Simulation summary

Ti2NbAu [P4/mmm] by DFT (r2SCAN) -> quadrupole coupling size (Nb) 68.8 MHz, highest NQR line (Nb) 11.5 MHz
Ba2LaNbO6 [C2/m], K on Ba's site, in the growth that favours it most by r²SCAN with HSE06 band edges (remark: further charges may be stable) -> formation energy with Fermi level in mid gap -0.09 eV
Cu$_{3}$Ca$_{2}$ [Immm, #71] by DFT (r2SCAN) -> interband ε2 (3 eV) 6.6, interband ε2 (5 eV) 3.7
Sc$_{3}$C$_{2}$F [Immm, #71] by DFT (r2SCAN) -> sunlight absorbed by an opaque piece 65 %, daylight through a 10 nm film 45 %, width of hyperbolic range 0.00 eV, mean interband ε2 from 800 to 2500 nm 9.5
Au5Ag2Al [Pbam], (100) surface, 11.2 Å film by DFT-PBEsol -> computed band gap 0.00 eV
K2SbF6 [P42/mnm] by DFT (r2SCAN) -> electron mass (in the ab plane) 5.3 m_e, electron mass (along c) 4.9 m_e
α-Al$_{2}$O$_{3}$, O-site F paired with Al-site Ge by hybrid DFT (HSE06) (remark: some electrons of F_O–Ge_Al(-3) may be the host's own) -> binding energy (positive if they attract) (F_O(-1) + Ge_Al(-2) → F_O–Ge_Al(-3)) 2.15 eV
(10$\bar{1}$0)-oriented Al$_{3}$MnSc$_{3}$Si$_{2}$ surface [P$\bar{6}$2m, #189], film thickness 5.7 Å by hybrid DFT (HSE06) (remark: not the ground state; doubtful: it includes the strain energy of another functional's geometry) -> surface energy 1.53 J/m²
Hf$_{5}$Mg [P$\bar{6}$2m, #189] by DFT (r2SCAN) -> shear modulus 59.4 GPa, Young's modulus 148 GPa, Poisson ratio 0.25, density 11.5 g/cm³, hydrostatic bulk modulus 98.3 GPa, universal anisotropy index 0.01
Ni$_{2}$RhNb [Pmmn, #59], Rh-site Pd, sublattice concentration 1/8 by r²SCAN+rVV10 -> substitution energy 0.40 eV
AlSr$_{3}$As$_{3}$ [Cmce, #64] by r²SCAN+SOC (remark: The undoped crystal's own electrons and holes change the coefficient by 10 μV/K or more up to 10¹⁸ per cm³ at 900 K, and the second set's often at heavier doping and lower temperature too. Those values hang on the gap, and on giving electrons and holes the same relaxation time. r2SCAN usually makes a gap too narrow. HSE06 gives these bands a gap of 1.52 eV) -> undoped conductivity over relaxation time (a, 600 K) 1.5e-05 ×10¹⁸ per Ω m s, undoped conductivity over relaxation time (a, 900 K) 0.0015 ×10¹⁸ per Ω m s, undoped conductivity over relaxation time (b, 600 K) 2.3e-05 ×10¹⁸ per Ω m s, undoped conductivity over relaxation time (b, 900 K) 0.0028 ×10¹⁸ per Ω m s, undoped conductivity over relaxation time (c, 600 K) 3.1e-05 ×10¹⁸ per Ω m s, undoped conductivity over relaxation time (c, 900 K) 0.0035 ×10¹⁸ per Ω m s
Cu$_{12}$W [Im$\bar{3}$, #204] by SevenNet-l3i5 (machine-learned potential) -> lowest optical phonon at the zone centre (negative if imaginary) 34.59 cm⁻¹
schafarzikite (FeSb$_{2}$O$_{4}$) by r²SCAN+U -> electrons per atom (filled shells, Fe 3d) 6.2, band centre from the valence band top (filled shells, Fe 3d) -3.28 eV, electrons per atom (filled shells, Sb 5s) 1.5, band centre from the valence band top (filled shells, Sb 5s) -7.51 eV, electrons per atom (filled shells, Sb 5p) 1.6, band centre from the valence band top (filled shells, Sb 5p) -4.77 eV
InHfRh$_{2}$ [I4/mmm, #139] by DFT (r2SCAN) -> nearest neighbours (Rh–Hf) 2.80 Å, nearest neighbours (Rh–In) 2.80 Å
PtRhHfSc [F$\bar{4}$3m, #216] by DFT (r2SCAN) -> bulk modulus 170 GPa
Co$_{4}$NiTa [F$\bar{4}$3m, #216] by PBEsol+DMFT -> largest lasting moment of a d shell in the paramagnet 0.432 μB, largest instantaneous moment of a d shell 1.487 μB, mass enhancement of the quasiparticles 1.759
BaBAsO5 [P3121] by hybrid DFT (HSE06) -> electronic permittivity 2.83, lowest optical vibration at Γ 64 cm⁻¹, highest vibration at Γ, with the longitudinal shift 1134 cm⁻¹
a-SrO/1L WS$_{2}$ heterojunction by dielectric-dependent PBE0 (remark: a learned potential made the glass; this method failed its lab check) -> computed insulator gap 4.125 eV
mullite-type Ga$_{4}$Bi$_{2}$O$_{9}$ by r²SCAN+D3 -> formation energy -1.88 eV per atom
(100)-oriented In$_{2}$ZnGeN$_{4}$ surface [Pmn2$_{1}$, #31] by r²SCAN+rVV10 -> surface energy 1.82 J/m²
RhSe [Cmcm, #63] by r²SCAN+rVV10 -> interband ε2 (0.5 eV) 27, interband ε2 (0.75 eV) 19, interband ε2 (1 eV) 19, interband ε2 (1.25 eV) 18, interband ε2 (1.5 eV) 13, interband ε2 (2 eV) 10
Fr2NaCoH6 [P-3m1] by DFT (r2SCAN) -> elastic constant (C11) 27.5 GPa, elastic constant (C12) 10.5 GPa, elastic constant (C13) -1.0 GPa, elastic constant (C33) 48.1 GPa, elastic constant (C44) 4.1 GPa, elastic constant (C14) 0.1 GPa
Mo2BC [Cmcm] by DFT (r2SCAN) -> mean Bader charge (Mo) 1.12 e, mean Bader charge (B) -0.73 e, mean Bader charge (C) -1.50 e
Al$_{3}$FeY$_{3}$Si$_{2}$ [P$\bar{6}$2m, #189] by DFT (r2SCAN) -> formation energy -0.65 eV per atom